Q: What does PET-OMat-S+D3(BJ) (machine-learned potential) give for As₂BaNa₂Sr in No. 115?
A: The unit-cell volume is 192.6 Å³ and the number of formula units Z is 1.